DFT results

Q: What does DFT-r2SCAN give for tetragonal Pd3FeZn2 (P4/mmm)?
A: The density of states within about 0.2 eV of the Fermi energy is 0.453 states/eV per atom, the spin polarization P close to the Fermi level is -54.87 % and the maximum local spin moment is 3.387 μ_B.

Task: estimate the DFT-HSE06 result for tetragonal AlHf4N4 (I4/m) (P = 16 GPa).
Answer: density of states within about 0.2 eV of the Fermi energy 0.317 states/eV per atom

Task: estimate the HISS result for a thin (10-10)-oriented layer of TaCrAlC (around 8 Å in thickness, indices relative to the ordered structure's axes, outermost Al exchanged for Ti).
Answer: density of states within about 0.2 eV of the Fermi energy 0.239 states/eV per atom, spin polarization P close to the Fermi level 24.93 % and maximum local spin moment 3.027 μ_B

Task: estimate the r2SCAN+SOC result for orthorhombic AlMo5 (Cmmm).
Answer: density of states within about 0.2 eV of the Fermi energy 0.783 states/eV per atom

Q: What does SCAN+rVV10 give for tetragonal La5As4Sb (I4/mmm)?
A: The density of states within about 0.2 eV of the Fermi energy is 0.058 states/eV per atom.

Q: What does TM give for tetragonal Ba2TaSnO6 (P4/mmm) (+1.5% [110] uniaxial strain)?
A: The density of states within about 0.2 eV of the Fermi energy is 0.105 states/eV per atom, the ΔE vs. the undeformed cell is 1.937 meV/atom and the tension-positive uniaxial stress is 3.113 GPa.

Q: What does GFN1-xTB (tight binding) give for trigonal NbWMoS6 (P3m1) (+1.5% [11-20] uniaxial strain) (remark: doubtful: it relaxed to a cell whose proportions differ from the given one's by over 8%)?
A: The density of states within about 0.2 eV of the Fermi energy is 0.503 states/eV per atom, the ΔE vs. the undeformed cell is 1.723 meV/atom and the tension-positive uniaxial stress is 2.057 GPa.

Task: estimate the LAK result for L12 Pt3Ag (+0.8% [001] uniaxial strain) (remark: doubtful).
Answer: density of states within about 0.2 eV of the Fermi energy 0.946 states/eV per atom

Q: What does DFT-PBEsol give for tetragonal Sr2BaAl (P4mm)?
A: The density of states within about 0.2 eV of the Fermi energy is 0.933 states/eV per atom, the average electron speed at the Fermi level is 2.682 10⁵ m/s, the polycrystalline shear modulus in the Voigt-Reuss-Hill approximation is 10.96 GPa, the Young's modulus (Voigt–Reuss–Hill average) is 26.92 GPa, the C11 is 31.46 GPa and the C12 is 8.28 GPa.

Task: estimate the DFT (LDA) result for trigonal Nb2Ti3V4 (P-3m1) (biaxially strained by +2% in the (0001) plane).
Answer: density of states within about 0.2 eV of the Fermi energy 1.137 states/eV per atom

Task: estimate the DFT-HSE06 result for the (111) face of cubic Mg2Sc6N (Fm-3m) (15.7-Å-thick slab).
Answer: density of states within about 0.2 eV of the Fermi energy 0.601 states/eV per atom

Q: What does DFT-PBEsol give for a thin (0001)-oriented layer of IrZn2Ge (around 8 Å in thickness, indices relative to the ordered structure's axes, outermost Zn exchanged for Hg)?
A: The density of states within about 0.2 eV of the Fermi energy is 0.465 states/eV per atom.